{"compound": "BaCuBi", "space_group": "P63/mmc", "method": "r2SCAN+rVV10", "cell volume V [Å³]": 181.5, "number of atoms in the cell": 6}
{"compound": "GaGe2O7Sc", "space_group": "C2, monoclinic", "method": "PBEsol", "volume of the conventional unit cell (22 atoms) [Å³]": 258.6, "volume per atom [Å³]": 11.75}
{"compound": "B2CdO6Ti", "space_group": "P312, trigonal", "method": "r²SCAN", "unit cell volume (Z = 1) [Å³]": 102.5, "volume per atom [Å³]": 10.25}
{"compound": "In2Mg2SSe4", "space_group": "P-3m1, trigonal", "method": "r2SCAN+rVV10", "conventional cell volume (9 atoms) [Å³]": 223.5}
{"compound": "RbGd(SO4)2", "space_group": "P2/c", "method": "r²SCAN", "volume of the conventional unit cell [Å³]": 355.4, "number of formula units Z": 2}
{"compound": "potassium yttrium silver bromide K2YAgBr6", "space_group": "Fm-3m, cubic", "method": "PBEsol", "unit cell volume [Å³]": 1336, "number of formula units Z": 4, "volume per atom [Å³]": 33.40}
{"compound": "GeI6K2O18", "space_group": "P3, trigonal", "method": "r²SCAN", "volume of the conventional unit cell (Z = 1) [Å³]": 470.9}
{"compound": "C4Hf5O", "space_group": "R-3m, rhombohedral", "method": "PBEsol", "cell volume (hexagonal axes, 30 atoms) [Å³]": 365.0, "volume per atom [Å³]": 12.17}
{"compound": "Bi4Sb2Se3", "space_group": "P-3m1, trigonal", "method": "r2SCAN+D3(BJ)", "unit cell volume (Z = 1) [Å³]": 270.9}
{"compound": "AgOScSe", "space_group": "Pmm2, orthorhombic", "method": "PBE+D3(BJ)", "unit-cell volume [Å³]": 103.7, "number of atoms in the cell": 4, "volume per atom [Å³]": 25.93}
{"compound": "RbAgZrTe2S", "space_group": "P21/m", "method": "r²SCAN", "unit cell volume (12 atoms) [Å³]": 356.6, "volume per atom [Å³]": 29.72}
{"compound": "Cu2MnGeO4", "space_group": "Pmn21", "method": "r2SCAN+U", "unit cell volume [Å³]": 195.5, "number of formula units Z": 2}
{"compound": "ordered Cd0.5Zn0.5S", "space_group": "R3m, rhombohedral", "method": "PBEsol", "volume of the conventional unit cell (hexagonal axes, 12 atoms) [Å³]": 263.5}
{"compound": "Cu3Al5", "space_group": "Fmm2", "method": "PBEsol", "cell volume V (32 atoms) [Å³]": 447.2}
{"compound": "FeI2", "space_group": "P-3m1", "method": "vdW-DF", "unit cell volume (3 atoms) [Å³]": 103.8}
{"compound": "InAlSb2", "space_group": "Cm", "method": "PET-OMAD-S+D3(BJ) (machine-learned potential)", "volume of the conventional unit cell [Å³]": 734.1, "number of formula units Z": 6}